Computed values

AlMg (I4_1/a) by r2SCAN meta-GGA -> hull distance 40 meV/atom, cohesive energy 2.63 eV per atom, density of states at the Fermi level 0.39 per eV per atom, bare Sommerfeld coefficient 1.82 mJ/(mol K²), crystal density 2.12 g/cm3
Cu2InY3 (P4/mmm) by r2SCAN meta-GGA -> hull distance 43 meV/atom, cohesive energy 4.11 eV per atom, density of states at the Fermi level 0.63 per eV per atom, bare Sommerfeld coefficient 9.00 mJ/(mol K²), crystal density 6.20 g/cm3
AlMo4Nb5 (P4/mmm) by r2SCAN meta-GGA -> hull distance 36 meV/atom, cohesive energy 5.99 eV per atom, density of states at the Fermi level 0.48 per eV per atom, bare Sommerfeld coefficient 11.3 mJ/(mol K²), crystal density 8.68 g/cm3
Ga4Mg2Y (C2/c) by r2SCAN meta-GGA -> hull distance 42 meV/atom, cohesive energy 3.09 eV per atom, density of states at the Fermi level 0.41 per eV per atom, bare Sommerfeld coefficient 6.72 mJ/(mol K²), crystal density 4.95 g/cm3
BaCuAl (P213) by r2SCAN meta-GGA -> hull distance 36 meV/atom, cohesive energy 3.38 eV per atom, density of states at the Fermi level 0.23 per eV per atom, bare Sommerfeld coefficient 1.62 mJ/(mol K²), crystal density 4.73 g/cm3
NbNiZn (Pmma) by r2SCAN meta-GGA -> hull distance 46 meV/atom, cohesive energy 4.39 eV per atom, density of states at the Fermi level 0.44 per eV per atom, bare Sommerfeld coefficient 3.12 mJ/(mol K²), crystal density 8.63 g/cm3
Ca2Ni3PtSn4 (P-4m2) by r2SCAN meta-GGA -> hull distance 69 meV/atom, cohesive energy 4.17 eV per atom, density of states at the Fermi level 0.49 per eV per atom, bare Sommerfeld coefficient 11.5 mJ/(mol K²), crystal density 7.59 g/cm3, heat of formation with spin-orbit effects included -0.481 eV per atom
Pd4SrZn8 (I4/mmm) by r2SCAN meta-GGA -> hull distance 52 meV/atom, cohesive energy 2.73 eV per atom, density of states at the Fermi level 0.39 per eV per atom, bare Sommerfeld coefficient 12.1 mJ/(mol K²), crystal density 8.17 g/cm3
Ba3Cu2Sn4 (C2/m) by r2SCAN meta-GGA -> hull distance 40 meV/atom, cohesive energy 3.56 eV per atom, density of states at the Fermi level 0.61 per eV per atom, bare Sommerfeld coefficient 12.87 mJ/(mol K²), crystal density 5.85 g/cm3, heat of formation with spin-orbit effects included -0.571 eV per atom
O12Os3Rb2U (C2) by r2SCAN meta-GGA -> hull distance 0.0 meV/atom, cohesive energy 5.45 eV per atom, density of states at the Fermi level 0.33 per eV per atom, bare Sommerfeld coefficient 13.9 mJ/(mol K²), crystal density 7.00 g/cm3, heat of formation with spin-orbit effects included -1.840 eV per atom
Ho2Co12P7 (P-6) by r2SCAN meta-GGA -> hull distance 1 meV/atom, density of states at the Fermi level 0.40 per eV per atom, bare Sommerfeld coefficient 19.7 mJ/(mol K²), crystal density 8.46 g/cm3, total moment (4f moments not included) 6.91 μB per formula unit
Br8CsNpTl2 (P2/m) by r2SCAN+rVV10 -> hull distance 110 meV/atom, cohesive energy 3.17 eV per atom, density of states at the Fermi level 0.24 per eV per atom, bare Sommerfeld coefficient 6.7 mJ/(mol K²), crystal density 5.37 g/cm3, heat of formation with spin-orbit effects included -1.287 eV per atom
CoLaY3 (Pm-3m) by r2SCAN meta-GGA -> hull distance 76 meV/atom, cohesive energy 4.18 eV per atom, density of states at the Fermi level 1.17 per eV per atom, bare Sommerfeld coefficient 13.75 mJ/(mol K²), crystal density 5.05 g/cm3
Rh2ZnZr (P4/mmm) by r2SCAN meta-GGA -> hull distance 15 meV/atom, cohesive energy 5.34 eV per atom, density of states at the Fermi level 0.15 per eV per atom, bare Sommerfeld coefficient 1.40 mJ/(mol K²), crystal density 9.89 g/cm3
AuGeSnTe3 (P2_1/m) by r2SCAN+rVV10 -> hull distance 58 meV/atom, cohesive energy 3.23 eV per atom, density of states at the Fermi level 0.34 per eV per atom, bare Sommerfeld coefficient 4.80 mJ/(mol K²), crystal density 7.71 g/cm3, heat of formation with spin-orbit effects included -0.083 eV per atom
Al3Te4 (R-3m) by r2SCAN+rVV10 -> hull distance 94 meV/atom, cohesive energy 3.45 eV per atom, density of states at the Fermi level 0.19 per eV per atom, bare Sommerfeld coefficient 3.15 mJ/(mol K²), crystal density 5.21 g/cm3, heat of formation with spin-orbit effects included -0.402 eV per atom
Ca2Ge3Pt2 (Cmcm) by r2SCAN meta-GGA -> hull distance 72 meV/atom, cohesive energy 4.68 eV per atom, density of states at the Fermi level 0.27 per eV per atom, bare Sommerfeld coefficient 4.48 mJ/(mol K²), crystal density 8.38 g/cm3, heat of formation with spin-orbit effects included -0.781 eV per atom
IrZnZr2 (P2_1/m) by r2SCAN meta-GGA -> hull distance 0.0 meV/atom, cohesive energy 5.69 eV per atom, density of states at the Fermi level 0.44 per eV per atom, bare Sommerfeld coefficient 4.12 mJ/(mol K²), crystal density 9.75 g/cm3, heat of formation with spin-orbit effects included -0.695 eV per atom
Cr5Mo3 (Cmmm) by r2SCAN meta-GGA -> hull distance 64 meV/atom, cohesive energy 4.23 eV per atom, density of states at the Fermi level 0.20 per eV per atom, bare Sommerfeld coefficient 3.84 mJ/(mol K²), crystal density 7.98 g/cm3
V6Au2CN (P4/mmm) by r2SCAN meta-GGA -> hull distance 1 meV/atom, cohesive energy 5.29 eV per atom, density of states at the Fermi level 0.42 per eV per atom, bare Sommerfeld coefficient 10.0 mJ/(mol K²), crystal density 9.40 g/cm3, heat of formation with spin-orbit effects included -0.585 eV per atom
La3Sb2Sn (Immm) by r2SCAN+rVV10 -> hull distance 95 meV/atom, cohesive energy 4.86 eV per atom, density of states at the Fermi level 0.57 per eV per atom, bare Sommerfeld coefficient 7.98 mJ/(mol K²), crystal density 6.18 g/cm3, heat of formation with spin-orbit effects included -1.241 eV per atom
CaNb2Ru3 (P4/mmm) by r2SCAN meta-GGA -> hull distance 9 meV/atom, cohesive energy 5.88 eV per atom, density of states at the Fermi level 0.32 per eV per atom, bare Sommerfeld coefficient 4.56 mJ/(mol K²), crystal density 8.49 g/cm3
CuGePSe (R3m) by r2SCAN meta-GGA -> hull distance 24 meV/atom, cohesive energy 3.62 eV per atom, density of states at the Fermi level 0.12 per eV per atom, bare Sommerfeld coefficient 1.12 mJ/(mol K²), crystal density 5.02 g/cm3
O19P2W5 (P2_1) by r2SCAN+U -> hull distance 0.0 meV/atom, density of states at the Fermi level 0.07 per eV per atom, bare Sommerfeld coefficient 4.2 mJ/(mol K²), crystal density 5.94 g/cm3, N(E_F) with SOC 0.08 per eV per atom
In3LaSc5 (P-62m) by r2SCAN meta-GGA -> hull distance 50 meV/atom, cohesive energy 3.91 eV per atom, density of states at the Fermi level 0.74 per eV per atom, bare Sommerfeld coefficient 15.75 mJ/(mol K²), crystal density 5.33 g/cm3
Pt5TiZn4 (P4/mmm) by r2SCAN meta-GGA -> hull distance 24 meV/atom, cohesive energy 4.61 eV per atom, density of states at the Fermi level 0.35 per eV per atom, bare Sommerfeld coefficient 8.2 mJ/(mol K²), crystal density 14.81 g/cm3, heat of formation with spin-orbit effects included -0.688 eV per atom
Ba5Ga6 (Cmmm) by r2SCAN meta-GGA -> hull distance 34 meV/atom, cohesive energy 2.96 eV per atom, density of states at the Fermi level 0.44 per eV per atom, bare Sommerfeld coefficient 11.4 mJ/(mol K²), crystal density 4.92 g/cm3
Zr4TiAl3 (Pmma) by r2SCAN meta-GGA -> hull distance 95 meV/atom, cohesive energy 5.13 eV per atom, density of states at the Fermi level 0.55 per eV per atom, bare Sommerfeld coefficient 10.32 mJ/(mol K²), crystal density 5.21 g/cm3
fcc actinium (Ac) by r2SCAN meta-GGA -> hull distance 18 meV/atom, cohesive energy 3.52 eV per atom, density of states at the Fermi level 1.91 per eV per atom, bare Sommerfeld coefficient 4.51 mJ/(mol K²), crystal density 8.15 g/cm3, heat of formation with spin-orbit effects included 0.000 eV per atom; vs observed: Ac (fcc, Fm-3m): density = 10.01 g/cm³ (X-ray density)
Ca3Pd6Sn2 (Im-3m) by r2SCAN meta-GGA -> hull distance 48 meV/atom, cohesive energy 4.11 eV per atom, density of states at the Fermi level 0.54 per eV per atom, bare Sommerfeld coefficient 14.0 mJ/(mol K²), crystal density 7.15 g/cm3, heat of formation with spin-orbit effects included -0.706 eV per atom
BeFe2Ti3 (P4/mmm) by r2SCAN meta-GGA -> hull distance 6 meV/atom, cohesive energy 4.74 eV per atom, density of states at the Fermi level 0.15 per eV per atom, bare Sommerfeld coefficient 2.04 mJ/(mol K²), crystal density 5.79 g/cm3
AsOSc2 (R-3m) by r2SCAN meta-GGA -> hull distance 291 meV/atom, cohesive energy 5.57 eV per atom, density of states at the Fermi level 0.44 per eV per atom, bare Sommerfeld coefficient 4.12 mJ/(mol K²), crystal density 4.87 g/cm3